Computed values

r2SCAN+U predicts that monoclinic CsCrV$_{2}$O$_{7}$ [P2/c, #13] has a number of electrons in occupied 2p states per O atom of 4.8 and a centroid of the occupied O 2p PDOS (E$_{VBM}$ = 0) of -3.26 eV. r2SCAN+rVV10 gives monoclinic C$_{14}$H$_{13}$AgClN$_{5}$O$_{4}$ [P2$_{1}$/m, #11] an EFG tensor eigenvalue V$_{zz}$ for Ag of -23.6 ×10²¹ V/m², an asymmetry parameter η of the Ag EFG tensor of 0.40, an EFG tensor eigenvalue V$_{zz}$ for Cl of -0.35 ×10²¹ V/m², an asymmetry parameter η of the Cl EFG tensor of 0.42, a Cl NQCC (absolute value) of 0.698 MHz and a frequency of the uppermost Cl NQR line of 0.359 MHz. r2SCAN+U predicts that triclinic titanium monoxide [P1, #1] has an elastic constant C$_{24}$ of -7.8 GPa, an elastic constant C$_{25}$ of 1.3 GPa, an elastic constant C$_{26}$ of -2.4 GPa, an elastic constant C$_{34}$ of 8.3 GPa, an elastic constant C$_{35}$ of -27.6 GPa and an elastic constant C$_{36}$ of -11.7 GPa. GGA-PBEsol predicts that monoclinic ordered Rb$_{0.5}$Cs$_{0.5}$ZnAs$_{0.25}$P$_{0.75}$ [Cm, #8] has an enthalpy of formation of -0.41 eV atom⁻¹. r2SCAN+rVV10 predicts that MnScSn2Te5 [Cmc21] has an average Bader charge of Mn of 0.86 e, an average Bader charge of Sc of 1.66 e, an average Bader charge of Sn of 0.69 e and an average Bader charge of Te of -0.78 e. r2SCAN+rVV10 gives monoclinic CsLiBeCl$_{4}$ [P2$_{1}$/m, #11] an E(VB) − E(VB−1) of 0.59 eV. r2SCAN+rVV10 predicts that CsSnPS4 [Pnma] has an elastic constant C$_{11}$ of 36.2 GPa, an elastic constant C$_{12}$ of 15.3 GPa, an elastic constant C$_{13}$ of 8.3 GPa, an elastic constant C$_{22}$ of 60.1 GPa, an elastic constant C$_{23}$ of 5.1 GPa and an elastic constant C$_{33}$ of 36.4 GPa. r2SCAN meta-GGA gives trigonal ordered Ga$_{0.25}$Al$_{0.75}$Sb$_{0.25}$As$_{0.75}$ [P3m1, #156] a G$_{H}$ of 40.40 GPa, a VRH Young's modulus of 101.2 GPa, a C11 of 126.5 GPa, a C12 of 43.40 GPa and a C13 of 30.73 GPa. r2SCAN+rVV10 predicts that rhombohedral lead sesquioxide [R-3, #148] (evaluated at temperature T = 300 K) has a lattice thermal conductivity of 3.6 W/(m K), a phonon thermal conductivity of the isotopically pure crystal of 3.6 W/(m K), a polycrystalline lattice thermal conductivity (100 nm grain size) of 2.4 W/(m K), a thermal diffusivity of the lattice of 1.7 mm²/s, a ρc_v of 2.10 MJ/(m³ K) and a heat-capacity-weighted anharmonic linewidth (% of frequency) of 2.5. r2SCAN meta-GGA gives hexagonal YAlCO [P6$_{3}$mc, #186] (remark: without LO-TO splitting) a maximum zone-center phonon frequency (no LO-TO splitting) of 797 1/cm. GGA-PBEsol gives orthorhombic ordered SnSbO$_{2}$I$_{0.5}$Cl$_{0.5}$ [Amm2, #38] (remark: doubtful: it relaxed to a cell whose proportions differ from the given one's by over 8%) a static k value of 58.8. r2SCAN meta-GGA gives Ti on Hf's site next to Y on Zr's site in HfZrO4 [Pc] (an ordered alloy) an E$_{bind}$ (energy cost of separating the pair) for (Ti$_{\mathrm{Hf}}$-Y$_{\mathrm{Zr}}$)$^{0}$ formed from Ti$_{\mathrm{Hf}}^{0}$ + Y$_{\mathrm{Zr}}^{0}$ of 0.20 eV, an E$_{bind}$ (energy cost of separating the pair) for (Ti$_{\mathrm{Hf}}$-Y$_{\mathrm{Zr}}$)$^{-1}$ formed from Ti$_{\mathrm{Hf}}^{0}$ + Y$_{\mathrm{Zr}}^{-1}$ of 0.12 eV, an E$_{bind}$ (energy cost of separating the pair) for (Ti$_{\mathrm{Hf}}$-Y$_{\mathrm{Zr}}$)$^{-2}$ formed from Ti$_{\mathrm{Hf}}^{-1}$ + Y$_{\mathrm{Zr}}^{-1}$ of -0.06 eV and an E$_{bind}$ (energy cost of separating the pair) for (Ti$_{\mathrm{Hf}}$-Y$_{\mathrm{Zr}}$)$^{-3}$ formed from Ti$_{\mathrm{Hf}}^{-2}$ + Y$_{\mathrm{Zr}}^{-1}$ of -0.26 eV. r2SCAN meta-GGA gives orthorhombic ordered Ta$_{0.5}$Nb$_{0.5}$WB$_{2}$ [Pmm2, #25] a density of states at the Fermi level with spin-orbit coupling of 0.35 per eV per atom and a cohesive energy with SOC of 7.36 eV atom⁻¹. r2SCAN meta-GGA predicts that rhombohedral NbCo$_{4}$Ga$_{3}$ [R-3m, #166] has a R at λ = 450 nm of 55 %, a R at λ = 550 nm of 49 %, a R at λ = 633 nm of 52 % and a R at λ = 650 nm of 52 %. r2SCAN meta-GGA gives α-LiGaSiO$_{4}$ an elastic constant C$_{11}$ of 154 GPa, an elastic constant C$_{12}$ of 79.1 GPa, an elastic constant C$_{13}$ of 52.7 GPa, an elastic constant C$_{33}$ of 209 GPa, an elastic constant C$_{44}$ of 38.6 GPa and an elastic constant C$_{14}$ of 0.7 GPa. r2SCAN meta-GGA predicts that tetragonal BiGaRuO$_{6}$ [P4$_{2}$nm, #102] (evaluated at temperature T = 300 K) has a 50% thermal conductivity accumulation frequency at 100 nm grain size of 92 1/cm and a 90% thermal conductivity accumulation frequency at 100 nm grain size of 222 1/cm.